{"formula": "NaPdIO6", "sg": "P312", "xc": "DFT (r2SCAN)", "mean net atomic charge of Na from Bader analysis [e]": 0.91, "mean net atomic charge of Pd from Bader analysis [e]": 1.53, "mean net atomic charge of I from Bader analysis [e]": 3.54, "mean net atomic charge of O from Bader analysis [e]": -1.00}
{"formula": "Rb2KAmCl6", "sg": "R-3m, no. 166", "xc": "r2SCAN+rVV10", "mean net atomic charge of Rb from Bader analysis [e]": 0.90, "mean net atomic charge of K from Bader analysis [e]": 0.85, "mean net atomic charge of Am from Bader analysis [e]": 2.00, "mean net atomic charge of Cl from Bader analysis [e]": -0.78}